Calculated properties

r²SCAN+D3(BJ) predicts that strontium dioxide (#63) has a volume of the unit cell of 205.4 Å³, a number of atoms in the cell of 12 and a volume per atom of 17.11 Å³. r²SCAN+D3 predicts that tetragonal potassium hyperoxide (#139) has a volume of the unit cell of 98.52 Å³ and a number of atoms in the cell of 6. DFT (r2SCAN) predicts that CrMn2SiC (Cmcm) has a volume of the unit cell of 223.4 Å³, a number of formula units Z of 4 and a volume per atom of 11.17 Å³. WC gives GeSi<sub>5</sub>N<sub>8</sub> (#216) a volume of the unit cell of 484.8 Å³ and a number of formula units Z of 4. hybrid DFT (HSE06) gives Nb<sub>2</sub>Zr<sub>2</sub>CN<sub>3</sub> (#99) a volume of the unit cell of 91.00 Å³, a number of atoms in the cell of 8 and a volume per atom of 11.37 Å³. hybrid DFT (HSE06) gives Ac<sub>2</sub>SeSH<sub>2</sub> (#12) a volume of the unit cell (Z = 2) of 250.7 Å³. DFT (PBEsol) gives caesium magnesium fluoride (#221) a volume of the unit cell of 72.70 Å³ and a number of formula units Z of 1. r²SCAN+D3(BJ) gives SnH<sub>7</sub>N<sub>3</sub>O<sub>3</sub> (#14) a volume of the unit cell (56 atoms) of 605.3 Å³. DFT (r2SCAN) predicts that K<sub>2</sub>ZrI<sub>6</sub>O<sub>18</sub> (#148) has a volume of the unit cell (hexagonal axes) of 1305 Å³, a number of formula units Z of 3 and a volume per atom of 16.11 Å³. DFT (PBEsol) gives B2 YAu (#221) a volume of the unit cell (Z = 1) of 44.72 Å³ and a volume per atom of 22.36 Å³. SevenNet-0 (machine-learned potential) gives lithium tantalum niobium oxide (Li<sub>2</sub>TaNbO<sub>6</sub>) (#148) a volume of the unit cell (hexagonal axes) of 330.0 Å³ and a number of formula units Z of 3. DFT (r2SCAN) predicts that manganese monogermanide (#194) has a volume of the unit cell (Z = 2) of 65.16 Å³ and a volume per atom of 16.29 Å³.